Computed values

When Amm2 La4O4Se3(110) on Pnma BaBr2(101) is calculated with r²SCAN+rVV10 with HSE06 band edges, the valence band discontinuity ΔE_v (positive if higher in La4O4Se3) is 2.06 eV and the conduction band discontinuity ΔE_c (positive if higher in La4O4Se3) is -0.91 eV.
When MnUO4 (Cmmm) is calculated with r²SCAN+U shifted to the HSE06 gap, the refractive index n (λ → ∞) is 2.34, the ion-clamped dielectric constant is 5.50, the real refractive index (589 nm) is 2.85, the optical birefringence (λ → ∞) is 0.145, the birefringence at 589 nm is 0.575 and the E_onset (direct absorption, α = 1/μm) is 2.01 eV.
When YSc2AlN4 (Pmmm) is calculated with r²SCAN (remark: without LO-TO splitting), the highest Γ-point phonon frequency is 657 cm-1.
We ran r²SCAN+rVV10 on C6H38B2MgN18 (R-3, no. 148) and found that its n-type DOS effective mass is 1.6 m_e, its effective density of states at the conduction band edge at 300 K is 5.1e+19 per cm³, its energy offset of the second conduction band from the first is 0.30 eV, its hole effective mass m_h* is 8.0 m_e, its DOS effective mass m*_DOS (holes) is 7.6 m_e and its valence-band effective DOS at 300 K is 5.2e+20 per cm³.
When HgAl2S4 (Fd-3m, no. 227) is calculated with HSE, the calculated electronic band gap is 2.4 eV.
When WZn7 (Fm-3m, no. 225) is calculated with r²SCAN, the elastic constant C11 is 171 GPa, the elastic constant C12 is 101 GPa and the elastic constant C44 is 79.4 GPa.
We ran r²SCAN on K3NpO4(OH)2 (Pccn, no. 56) and found that its 3p-projected electron count per K site in the occupied bands is 6.0, its DOS-weighted average of E − E_VBM over occupied K 3p states is -11.62 eV, its 6d-projected electron count per Np site in the occupied bands is 1.8, its DOS-weighted average of E − E_VBM over occupied Np 6d states is -3.05 eV, its 5f-projected electron count per Np site in the occupied bands is 3.6 and its DOS-weighted average of E − E_VBM over occupied Np 5f states is -1.75 eV.
We ran r²SCAN+U on Ni9O10 (P-1, no. 2) and found that its spacing between the uppermost valence band and the next one of like spin is 0.12 eV.
When Nb2CSe2 (P-3m1) is calculated with HSE, the calculated electronic band gap is 0.0 eV.
When Y2Rh2Zn15 (R-3m, no. 166) is calculated with r²SCAN, the elastic constant C11 is 183 GPa, the elastic constant C12 is 61.8 GPa, the elastic constant C13 is 65.7 GPa, the elastic constant C33 is 174 GPa, the elastic constant C44 is 41.1 GPa and the elastic constant C14 is -3.2 GPa.
When a S vacancy (V_S) in AgCd2AlS4 (I-42m, no. 121) is calculated with r²SCAN with HSE06 band edges, the (2+/0) level relative to the valence band maximum is 1.04 eV and the (2+/0) level's depth below the conduction band minimum is 1.43 eV.
When Ca3BiSb (Pmmn, no. 59) is calculated with r²SCAN+rVV10, the hole effective mass along b is 0.15 m_e, the effective hole mass along the crystallographic c axis is 0.74 m_e and the hole effective mass along a is 1.3 m_e.
When Sc6AsP2S3 (C2/m, no. 12) is calculated with r²SCAN, the Sc-3d N(E_F) per eV per Sc atom is 0.61, the As-4s N(E_F) per eV per As atom is 0.004, the As-4p N(E_F) per eV per As atom is 0.078, the P-3p N(E_F) per eV per P atom is 0.056 and the S-3p N(E_F) per eV per S atom is 0.063.
When TaIrRhAl (I-4m2) is calculated with vdW-DF3-opt2, the mean atomic volume is 15 Å³/atom.
When Y3Pt4Si6 (P21/m, no. 11) is calculated with r²SCAN, the maximum ρλ over the transport axes is 35.0 ×10⁻¹⁶ Ω m².
We ran r²SCAN on ZrIr2 (I41/amd, no. 141) and found that its average net Bader charge per Zr atom is 1.76 e and its average net Bader charge per Ir atom is -0.88 e.